Computed values

We ran r2SCAN with HSE06 band edges on the Te vacancy (V_Te) in ordered BeTe0.6Se0.4 (No. 119) (Wyckoff 4f, x = 0, y = 0.5, z = 0.64, most favourable chemical potentials for this defect) and found that its formation energy for EF in the middle of the band gap is 3.50 eV. When a substitutional Sn impurity at the In site (Sn_In) in ordered AgInTe0.5Se1.5 (No. 5) (in the growth environment that most promotes this defect) is calculated with r2SCAN+rVV10 with HSE06 band edges, the formation energy for EF in the middle of the band gap is 0.34 eV. When a H interstitial defect (H_i) in Al1 Nb1 O8 Sr4 (No. 14) (in the growth environment that most promotes this defect) is calculated with r2SCAN with HSE06 band edges, the formation energy for EF in the middle of the band gap is 0.18 eV. We ran r2SCAN+rVV10 with HSE06 band edges on a substitutional Li impurity at the Mg site (Li_Mg) in Al2 Mg2 Se5 (No. 164) (in the growth environment that most promotes this defect) (remark: further charges may be stable) and found that its formation energy for EF in the middle of the band gap is 0.42 eV. When a substitutional F impurity at the O site (F_O) in As3 Hf2 Na1 O12 (No. 167) (Wyckoff site 36f, x = 0.02, y = 0.18, z = 0.92, optimal growth conditions for forming this defect) is calculated with r2SCAN with HSE06 band edges (remark: further charges may be stable), the formation energy for EF in the middle of the band gap is 1.27 eV. We ran r2SCAN with HSE06 band edges on terbium incorporated on the palladium sublattice in ZnPdF6 (R-3) (in the growth that favours it most) (remark: further charges may be stable) and found that its formation energy for EF in the middle of the band gap is 2.24 eV. When the Y vacancy (V_Y) in O14 P5 Y1 (No. 15) (Wyckoff 4e, fractional coordinates (0, 0.47, 0.25), defect formation energy minimized over allowed chemical potentials) is calculated with r2SCAN with HSE06 band edges, the formation energy for EF in the middle of the band gap is 2.55 eV. We ran r2SCAN with HSE06 band edges on interstitial H in Ag2SnGeS4 (Pmn21) (in the growth that favours it most) (remark: further charges may be stable) and found that its formation energy for EF in the middle of the band gap is 1.50 eV. When Se vacancy in Zn3Te2Se (Cc) (in the growth that favours it most) is calculated with r2SCAN+rVV10 with HSE06 band edges, the formation energy for EF in the middle of the band gap is 2.33 eV. We ran r2SCAN+rVV10 with HSE06 band edges on the In vacancy (V_In) in In1 Si1 Te1 (No. 166) (in the growth environment that most promotes this defect) and found that its formation energy for EF in the middle of the band gap is 1.33 eV. When antisite As on the In sublattice (As_In) in ordered In0.125Ga0.875As (No. 216) (in the growth environment that most promotes this defect) is calculated with r2SCAN with HSE06 band edges (remark: further charges may be stable), the formation energy for EF in the middle of the band gap is 0.98 eV. We ran r2SCAN with HSE06 band edges on the N vacancy (V_N) in N3 W1 Y1 (No. 11) (Wyckoff position 2e at (0.56, 0.25, 0.66), chemical potentials fixed by the host's decomposition products) (remark: further charges may be stable) and found that its formation energy for EF in the middle of the band gap is 0.60 eV. When interstitial Sn (Sn_i) in I4 O12 Sn1 (No. 2) (in equilibrium with the competing phases the host would decompose into) is calculated with r2SCAN+rVV10 with HSE06 band edges (remark: further charges may be stable), the formation energy for EF in the middle of the band gap is 5.18 eV. When a H interstitial defect (H_i) in In2 O4 Sr1 (No. 62) (in the growth environment that most promotes this defect) is calculated with r2SCAN with HSE06 band edges, the formation energy for EF in the middle of the band gap is -0.10 eV. When the Cu vacancy (V_Cu) in Cd1 Cu2 Se4 Si1 (No. 31) (in the growth environment that most promotes this defect) is calculated with r2SCAN with HSE06 band edges, the formation energy for EF in the middle of the band gap is 0.01 eV. When a substitutional Si impurity at the Sb site (Si_Sb) in Ba2 In1 O6 Sb1 (No. 225) (in the growth environment that most promotes this defect) is calculated with r2SCAN with HSE06 band edges (remark: further charges may be stable), the formation energy for EF in the middle of the band gap is 3.42 eV.